Simulation summary

Within DFT-HSE06, Ag3Cl3F (space group Cmcm) is found to have a calculated bandgap of 0.00 eV. orthorhombic Sm₃Si₂O₈Cl (space group Pnma, #62) was studied in r2SCAN shifted to the HSE06 gap, where its refractive index n (λ → ∞) equals 1.80, its optical dielectric constant equals 3.26, its n at 589 nm equals 1.83, its Δn(λ → ∞) equals 0.010, its optical birefringence at 589 nm equals 0.010 and its Abbe no. equals 56. Within r2SCAN+U, tetragonal LiFeGaF₆ (space group P4₂nm, #102) is found to have a distance to the convex hull of 0.0 meV atom⁻¹ and a theoretical density of 4.14 g/cm^3. S on F's site in Na4AgF5 (space group Immm) (site 2d at 0.5 0 0.5) was studied in r2SCAN with HSE06 band edges (remark: further charges may be stable), where its unpaired electron count at charge 0 equals 1 and its unpaired electron count at charge -1 equals 0.00. B4 ZnO was studied in DFT-r2SCAN, where its a-axis lattice constant equals 3.235 angstrom, its c-axis lattice parameter equals 5.212 angstrom, its theoretical density equals 5.721 g/cm^3, its nearest-neighbor distance averaged over all atoms equals 1.970 angstrom and its average nearest-neighbor distance around Zn (CN = 4) equals 1.972 angstrom. In the lab, it shows a = 3.25, c = 5.19 Å (zincite) and a density of 5.606 g/cm³ (zincite). rhombohedral ZnMnTi₂O₆ (space group R3, #146) was studied in DFT-HSE06, where its average volume per atom equals 10.6 Å³/atom. monoclinic K₃Sm₂TbSe₆ (space group C2/m, #12) was studied in r2SCAN+rVV10, where its energy spacing of the two uppermost valence bands equals 0.00 eV. A (100) slab of tetragonal Sc₂CoAl₄Ge₂ (space group I4/mmm, #139) (slab thickness = 4.0 Å) was studied in DFT-PBEsol, where its workfunction equals 4.12 eV. Within r2SCAN+rVV10, trigonal CoNi₂In₃ (space group P3̄m1, #164) is found to have a D(E) averaged from about 0.2 eV below to about 0.2 eV above E_F of 0.386 states/eV per atom, a degree of spin polarisation around E_F of -24.70 % and a largest single-site spin moment (m_max) of 1.509 μB. Within DFT-r2SCAN, monoclinic La₂WO₆ (space group P2₁/c, #14) is found to have an elastic constant C46 of 4.3 GPa. Sᵢ migration in zinc-blende GaP (q = 0) was studied in DFT-HSE06, where its 3D migration barrier equals 0.95 eV. rhombohedral BiRuF₆ (space group R3̄, #148) was studied in DFT-r2SCAN (remark: has imaginary modes), where its minimum phonon frequency (negative if imaginary) equals -37 cm-1, its ω_max equals 579 cm-1 and its highest longitudinal-optic mode frequency at the Brillouin zone centre equals 572 cm-1.